Computed values

r²SCAN gives ZnFeCaP (P4/nmm) (remark: metallic, and in good metals electrons carry most of the heat) a B/G of 2.40, a longitudinal elastic wave velocity (v$_{l}$) of 4.54 km s⁻¹, a shear wave velocity of 2.35 km s⁻¹, an average elastic wave velocity v$_{m}$ of 2.63 km s⁻¹, a Θ$_{D}$ of 294 K and an amorphous limit of the lattice thermal conductivity of 0.73 W m⁻¹ K⁻¹.
r²SCAN predicts that Pt$_{4}$Pd$_{3}$Fe (C2/m) has a ρλ along the worst axis of 16.0 ×10⁻¹⁶ Ω m² and a degree of spin polarization of the current of 11 %.
a learned potential, on a structure that the potential relaxed and DFT didn't gives ZrBC (Cmcm) an equilibrium volume V$_{0}$ from ML force field relaxation only (no DFT relaxation) of 10.58 Å³/atom, an E$_{f}$ (MLIP energy and geometry, not DFT-relaxed) of -0.743 eV atom⁻¹ and a MLIP energy above competing phases (MLIP-relaxed structure, no DFT relaxation) of 140 meV per atom.
r²SCAN gives MgZnPtO4 (Imma) an average Mg Bader charge of 1.75 e, an average Zn Bader charge of 1.33 e, an average Pt Bader charge of 1.56 e and an average O Bader charge of -1.16 e.
TM predicts that Ag$_{2}$Y$_{3}$Ce (P4/mmm) (remark: doubtful: the average over energy may be far from the value at the Fermi level itself, and can even change the other way) has a near-Fermi-level density of states (DOS, window half-width ≈ 0.4 eV) of 1.513 states/eV per atom.
HSE06 gives KSrHf2O6 (P4/mmm) a minimum optical phonon frequency ω$_{min}$ at the Γ point (imaginary modes negative) of 41.84 cm^-1.
r²SCAN predicts that Ti$_{2}$PbO$_{6}$ (C2/m) has a calculated density of 6.10 g cm⁻³, an E$_{hull}$ (compound itself excluded from the hull) of 17 meV per atom and a cohesive energy of the solid of 5.77 eV atom⁻¹.
r²SCANh gives half-Heusler RuNbSb a volume per atom of 19.3 Å³/atom.